DFT results

- BaCuSi2P3 in P2_1/m, #11, v(Si) defect: r2SCAN with HSE06 band edges (remark: further charges may be stable) emission FWHM at 300 K for electron capture in charge state +2 0.27 eV
- Bi2Ti2O7 in C2/m, #12, Cl(O) defect, site 8j at 0.23 0.33 0.74: r2SCAN with HSE06 band edges (remark: further charges may be stable) full width at half maximum of the emission band at 300 K for hole capture at charge 0 0.63 eV
- ordered GeSe0.25S0.75 in P-1, #2, N(S) defect, site 2i at 0.21 0.69 0.15: hybrid DFT (HSE06) (remark: further charges may be stable) emission FWHM at 300 K for electron capture in charge state 0 0.39 eV
- Na2PtSe2 in Cmc2_1, #36, Br(Se) defect, site 4a at 0 0.22 0.5: r2SCAN with HSE06 band edges full width at half maximum of the emission band at 300 K for hole capture at charge 0 0.40 eV